{"compound": "Al10ZnO16", "space_group": "R3m, no. 160", "system": "In substituting for Zn (In_Zn), at the chemical potential limit most favorable to the defect", "method": "r2SCAN with HSE06 band edges", "ΔE_f(q = +1) with the Fermi energy at the VBM [eV]": -2.75, "ΔE_f(q = 0) with the Fermi energy at the VBM [eV]": 2.84, "ΔE_f(q = -1) with the Fermi energy at the VBM [eV]": 8.94}
{"compound": "Sr3Si2As4", "space_group": "C2/c, no. 15", "system": "As vacancy defect (Vac_As), at (0.24, 0.43, 0.25), Wyckoff 8f, defect E_form minimized over allowed chemical potentials", "method": "r2SCAN+rVV10 with HSE06 band edges", "remark": "further charges may be stable", "ΔE_f(q = +3) with the Fermi energy at the VBM [eV]": 1.02, "ΔE_f(q = +2) with the Fermi energy at the VBM [eV]": 0.96, "ΔE_f(q = +1) with the Fermi energy at the VBM [eV]": 0.86, "ΔE_f(q = 0) with the Fermi energy at the VBM [eV]": 2.33}
{"compound": "orthorhombic palladium disulfide", "system": "Se substituting for S (Se_S), at the chemical potential limit most favorable to the defect", "method": "r2SCAN+rVV10 with HSE06 band edges", "ΔE_f(q = 0) with the Fermi energy at the VBM [eV]": 0.09}
{"compound": "GeAt4O12", "space_group": "P-1, no. 2", "system": "N substituting for O (N_O), chemical potentials from equilibrium with the compound's decomposition products, position 2i, (x, y, z) = (0.19, 0.04, 0.19)", "method": "r2SCAN with HSE06 band edges", "remark": "further charges may be stable", "ΔE_f(q = +3) with the Fermi energy at the VBM [eV]": 1.04, "ΔE_f(q = +2) with the Fermi energy at the VBM [eV]": 2.46, "ΔE_f(q = 0) with the Fermi energy at the VBM [eV]": 4.86, "ΔE_f(q = -1) with the Fermi energy at the VBM [eV]": 6.06}
{"compound": "RuAsSe", "space_group": "P2_1, no. 4", "system": "O substituting for Se (O_Se), 2a position (0.16, 0.37, 0.57), optimal growth conditions for forming this defect", "method": "r2SCAN with HSE06 band edges", "ΔE_f(q = +2) with the Fermi energy at the VBM [eV]": 1.84, "ΔE_f(q = +1) with the Fermi energy at the VBM [eV]": 1.54, "ΔE_f(q = 0) with the Fermi energy at the VBM [eV]": 1.48, "ΔE_f(q = -1) with the Fermi energy at the VBM [eV]": 2.76, "ΔE_f(q = -2) with the Fermi energy at the VBM [eV]": 4.13}
{"compound": "BeSeO3·H2O", "space_group": "P212121", "system": "O vacancy, site 4a at 0.23 0.42 0.14, in the growth that favours it most", "method": "r2SCAN with HSE06 band edges", "remark": "further charges may be stable", "ΔE_f(q = +2) with the Fermi energy at the VBM [eV]": -2.27, "ΔE_f(q = +1) with the Fermi energy at the VBM [eV]": 0.80, "ΔE_f(q = 0) with the Fermi energy at the VBM [eV]": 2.89}
{"compound": "rock-salt lead(II) telluride", "system": "Pb vacancy defect (Vac_Pb), at the chemical potential limit most favorable to the defect", "method": "r2SCAN+rVV10 with HSE06 band edges", "remark": "further charges may be stable", "ΔE_f(q = +4) with the Fermi energy at the VBM [eV]": 1.29, "ΔE_f(q = +3) with the Fermi energy at the VBM [eV]": 1.13, "ΔE_f(q = +2) with the Fermi energy at the VBM [eV]": 0.89, "ΔE_f(q = +1) with the Fermi energy at the VBM [eV]": 1.50, "ΔE_f(q = -2) with the Fermi energy at the VBM [eV]": 1.23}
{"compound": "o-phosphorus(V) oxide", "system": "N substituting for O (N_O), Wyckoff position 16b at (0.07, 0.36, 0.47), most favourable chemical potential limit for the defect", "method": "r2SCAN with HSE06 band edges", "remark": "further charges may be stable", "ΔE_f(q = 0) with the Fermi energy at the VBM [eV]": 2.34, "ΔE_f(q = -1) with the Fermi energy at the VBM [eV]": 5.02}
{"compound": "Al3GaAs4", "space_group": "P-43m, no. 215", "system": "Al vacancy defect (Vac_Al), at the chemical potential limit most favorable to the defect", "method": "r2SCAN with HSE06 band edges", "remark": "further charges may be stable", "ΔE_f(q = +3) with the Fermi energy at the VBM [eV]": 1.98, "ΔE_f(q = +2) with the Fermi energy at the VBM [eV]": 2.44, "ΔE_f(q = +1) with the Fermi energy at the VBM [eV]": 2.76, "ΔE_f(q = 0) with the Fermi energy at the VBM [eV]": 3.40, "ΔE_f(q = -1) with the Fermi energy at the VBM [eV]": 4.02, "ΔE_f(q = -2) with the Fermi energy at the VBM [eV]": 4.86}
{"compound": "CaAs", "space_group": "P-62m", "system": "C on As's site, site 2e at 0 0 0.29, in the growth that favours it most", "method": "r2SCAN+rVV10 with HSE06 band edges", "remark": "further charges may be stable", "ΔE_f(q = +1) with the Fermi energy at the VBM [eV]": 3.40, "ΔE_f(q = 0) with the Fermi energy at the VBM [eV]": 3.54, "ΔE_f(q = -1) with the Fermi energy at the VBM [eV]": 4.14}
{"compound": "pseudowollastonite-type barium germanate", "system": "O vacancy defect (Vac_O), at (0.22, 0.41, 0.39), Wyckoff 8f, defect E_form minimized over allowed chemical potentials", "method": "r2SCAN with HSE06 band edges", "remark": "further charges may be stable", "ΔE_f(q = +2) with the Fermi energy at the VBM [eV]": -2.71, "ΔE_f(q = +1) with the Fermi energy at the VBM [eV]": -1.58, "ΔE_f(q = 0) with the Fermi energy at the VBM [eV]": 0.45}
{"compound": "ZnCu2SiTe2S2", "space_group": "C2, no. 5", "system": "Si vacancy defect (Vac_Si), at the chemical potential limit most favorable to the defect", "method": "r2SCAN with HSE06 band edges", "ΔE_f(q = +2) with the Fermi energy at the VBM [eV]": 1.99, "ΔE_f(q = +1) with the Fermi energy at the VBM [eV]": 2.47, "ΔE_f(q = -1) with the Fermi energy at the VBM [eV]": 3.50, "ΔE_f(q = -2) with the Fermi energy at the VBM [eV]": 4.10, "ΔE_f(q = -3) with the Fermi energy at the VBM [eV]": 5.65, "ΔE_f(q = -4) with the Fermi energy at the VBM [eV]": 7.55}